First-principles data

According to r2SCAN+rVV10, UPSe in P4/nmm has a modulus of rigidity (G) of 51 GPa and a tensile modulus of 128 GPa. At the GGA-PBE level, AlCuTi in Cmcm (no spin) shows a modulus of rigidity (G) of 81 GPa and a tensile modulus of 200 GPa. According to r²SCAN, Ir7Y2LaB2 in R-3m has a modulus of rigidity (G) of 85 GPa and a tensile modulus of 226 GPa. At the r²SCAN level, PtRe3 in P63/mmc shows a modulus of rigidity (G) of 222 GPa and a tensile modulus of 550 GPa.